Calculated properties

CaCo₅HfNi₅ in Cmm2, orthorhombic was studied in MACE-MPA-0 (machine-learned potential), where its unit cell volume equals 320.7 Å³ and its number of atoms in the cell equals 24.
Within GFN1-xTB (tight binding), Mo₂S₈SnTi in C2/m, monoclinic (remark: doubtful: it relaxed to a cell whose proportions differ from the given one's by over 8%) is found to have a unit cell volume (24 atoms) of 465.9 Å³.
Within r²SCAN, RbAg3Ca4F12 in Im-3 is found to have a unit cell volume of 631.6 Å³ and a number of formula units Z of 2.
Within r²SCAN, La6Mg5Al in Cmmm is found to have a unit cell volume of 738.0 Å³ and a number of atoms in the cell of 24.
Within r2SCAN+U, Co₂F₁₂Rb₅ in P4/m, tetragonal is found to have a unit cell volume (19 atoms) of 329.3 Å³.
purple plague (Al₂Au) in Fm-3m, cubic was studied in PBEsol, where its unit cell volume (Z = 4) equals 216.3 Å³.
MgBe2N2 in P-3m1 was studied in PBEsol, where its unit cell volume (5 atoms) equals 37.91 Å³ and its volume per atom equals 7.582 Å³.
D022 Ni₃V was studied in r²SCAN, where its unit cell volume (8 atoms) equals 86.84 Å³ and its volume per atom equals 10.86 Å³.
GeHfTa in Fmmm, orthorhombic was studied in HSE06, where its unit cell volume equals 427.8 Å³ and its number of atoms in the cell equals 24.
Within r²SCAN, B₂Nb₃ in P4/mbm, tetragonal is found to have a unit cell volume of 127.0 Å³ and a number of atoms in the cell of 10.
Ga₂PSb in P-4m2, tetragonal was studied in PBE, where its unit cell volume (8 atoms) equals 201.0 Å³.
Within PET-MAD-S 1.6 (machine-learned potential), AsGa₃P₂ in I-4m2, tetragonal is found to have a unit cell volume (12 atoms) of 252.7 Å³.
Within r²SCAN, Pb₂S₃Sn in I4/mmm, tetragonal is found to have a unit cell volume (12 atoms) of 312.0 Å³.
CNNb₂W₂ in P4mm, tetragonal was studied in PBEsol, where its unit cell volume equals 75.12 Å³ and its number of formula units Z equals 1.
NaCl-type GaN was studied in PET-OMAD-S (machine-learned potential), where its unit cell volume (8 atoms) equals 75.28 Å³.
MoO₃ in I23, cubic was studied in r²SCAN, where its unit cell volume (32 atoms) equals 428.2 Å³.